hexagonal KZnAs in #194 (elements: metals) was studied in r²SCAN+rVV10, where its E_form of the lowest-energy stoichiometric antisite pair equals 2.73 eV. Within r2SCAN, orthorhombic Ba2Sn in #62 (elements: metals) (remark: another defect is cheaper) is found to have an E_form of the lowest-energy stoichiometric antisite pair of 3.50 eV. Within r²SCAN+rVV10, orthorhombic WTeS in #58 (elements: metals) is found to have an E_form of the lowest-energy stoichiometric antisite pair of 7.73 eV. cubic Mg3ZnN in #221 was studied in r2SCAN, where its E_form of the lowest-energy stoichiometric antisite pair equals 1.84 eV.